Simulation summary

formula & space group & system & theory & remark & result \\
\hline
Al$_{4}$ZnCo$_{5}$ & P4/mmm, #123 & - & DFT (r2SCAN) & - & average partial charge on cobalt by Bader partitioning -1.64 e; average partial charge on zinc by Bader partitioning 0.13 e; average partial charge on aluminum by Bader partitioning 2.01 e \\
VK$_{2}$I$_{3}$F & Immm, #71 & - & DFT (LDA) & - & DOS within ~0.2 eV of E$_{F}$ 0.366 states/eV per atom; spin polarization around the Fermi energy 100 %; maximum local spin moment 3.060 μ_B \\
BaMgSb₂Sn & Cmc2₁, no. 36 & - & r2SCAN+rVV10 & - & reflectance at a wavelength of 450 nm 49 %; reflectance at a wavelength of 550 nm 45 %; reflectance at a wavelength of 633 nm 48 %; reflectance at a wavelength of 650 nm 48 % \\
NbTe$_{2}$Br$_{2}$ & P-1, #2 & - & rVV10 & without LO-TO splitting & highest-frequency Γ mode without LO–TO splitting 248 cm^-1 \\
Ga$_{7}$InO$_{12}$ & P-1, #2 & Ga$_{\mathrm{i}}$, in the growth that favours it most & r2SCAN with HSE06 band edges & further charges may be stable & defect formation energy at the valence band maximum (q = +3) -5.66 eV; defect formation energy at the valence band maximum (q = +2) -1.89 eV; defect formation energy at the valence band maximum (q = +1) 1.43 eV \\
CoSb$_{3}$P$_{6}$O$_{24}$ & P1, #1 & - & r2SCAN+U & - & zz component of the Co electric-field-gradient tensor in its principal axis system 21.3 ×10²¹ V/m²; EFG asymmetry (Co) 0.04; size of the Co NMR quadrupolar coupling C$_{Q}$ 216 MHz; highest zero-field quadrupole resonance frequency of the Co nuclei 46.3 MHz \\
Sr$_{4}$N$_{2}$Br & R-3m, #166 & - & r2SCAN+rVV10 & - & daylight transmittance of a 10 nm film 76 %; width of the energy range where the principal components of Re ε differ in sign 0.58 eV; average interband ε₂ between 800 and 2500 nm 0.09 \\
KAgTiBr6 & P-31c & - & r2SCAN+rVV10 & - & energy above the convex hull 57 meV atom⁻¹; cohesive energy per atom 3.23 eV atom⁻¹; ρ 3.94 g/cc \\
C$_{10}$H$_{20}$F$_{2}$N$_{2}$O$_{2}$Si$_{2}$ & P2$_{1}$/c, #14 & - & r2SCAN+rVV10 & - & E$_{f}$ -0.48 eV atom⁻¹ \\
SnGa$_{3}$Ni$_{4}$Ca$_{2}$ & P-4m2, #115 & - & DFT (r2SCAN) & - & shortest Ni–Ga bond length 2.37 Å; shortest Ni–Sn bond length 2.51 Å; shortest Ca–Ni bond length 3.11 Å \\
Mn$_{2}$CaSrO$_{6}$ & Pmc2$_{1}$, #26 & - & r2SCAN+U & - & zz component of the Sr electric-field-gradient tensor in its principal axis system -3.67 ×10²¹ V/m²; EFG asymmetry (Sr) 0.79; size of the Sr NMR quadrupolar coupling C$_{Q}$ 27.0 MHz; highest zero-field quadrupole resonance frequency of the Sr nuclei 4.27 MHz; zz component of the Ca electric-field-gradient tensor in its principal axis system -1.70 ×10²¹ V/m²; EFG asymmetry (Ca) 0.78 \\
Al$_{7}$Ag$_{2}$YLa$_{2}$ & R-3m, #166 & - & DFT (r2SCAN) & - & absorption cross section per unit volume of a small sphere in water from 400 to 700 nm 11 μm²/μm³; absorption cross section per unit volume of a small sphere in water from 700 to 1350 nm 3.8 μm²/μm³ \\
TiSi$_{2}$/GaAs(001) metal-semiconductor junction & - & - & DFT (r2SCAN) & - & specific interfacial energy 1.31 J m-2 \\
AuSbSe & Cm, #8 & - & r2SCAN+rVV10 & - & N(E$_{F}$) including spin-orbit coupling 0.22 per eV per atom \\
Sn$_{3}$Ir$_{4}$ScSr$_{2}$ & P-4m2, #115 & - & DFT (r2SCAN) & - & size of the Sc NMR quadrupolar coupling C$_{Q}$ 10.1 MHz; highest zero-field quadrupole resonance frequency of the Sc nuclei 2.16 MHz \\
MgCdSi2P4 & I-4 & interstitial Br & r2SCAN, against HSE06's band edges & - & donor transition level below the conduction band minimum 0.54 eV; acceptor transition level relative to the valence band maximum 1.74 eV; energy separation between the deepest defect level and the nearest band edge 0.54 eV \\
amorphous As$_{11}$Se$_{89}$ & - & - & r2SCAN+rVV10 & a learned potential made the glass & harmonic phonon specific heat at 500 K 0.312 kJ/(kg K); harmonic phonon specific heat at 600 K 0.314 kJ/(kg K) \\
MoOF4 & P21/c & - & r2SCAN and r2SCAN+rVV10 & - & electronic part of the relative permittivity (ε$_{el}$) 2.46; ε$_{0}$ − ε$_{∞}$ 2.10; refraction index 1.57; refractive index anisotropy (Δn) 0.029; sub-bandgap reflectance 0.049; clamped-ion polarisability 6.59 Å³ per formula unit \\
Ga$_{2}$Be$_{2}$O$_{5}$ & Ima2, #46 & (501) facet & DFT-PBEsol & - & surface energy per unit area 1.08 J m-2 \\
rock-salt indium mononitride & - & -1.5% uniaxial strain along [110] & DFT-PBEsol & - & lowest zone-centre optic mode frequency (negative when imaginary) 245.1 cm^-1 \\
Zn$_{4}$CuPt$_{15}$ & P4/mmm, #123 & - & DFT (r2SCAN) & - & mean Bader basin volume V$_{Bader}$ of Pt 16.4 Å3; mean Bader basin volume V$_{Bader}$ of Cu 9.9 Å3; mean Bader basin volume V$_{Bader}$ of Zn 9.7 Å3 \\
CoB (cobalt monoboride) & Cmcm, #63 & - & DFT (LDA) & - & E$_{f}$ -0.47 eV atom⁻¹ \\
RbScHgBr6 & P312 & - & DFT (r2SCAN) & - & average volume per atom 36.9 Å³ per atom \\
wurtzite GaN & P63mc & F on N's site next to Zn on Ga's site & hybrid DFT (HSE06) & - & (+1/−1) transition level above the valence band 3.15 eV; (+1/−1) transition level below the conduction band 0.04 eV \\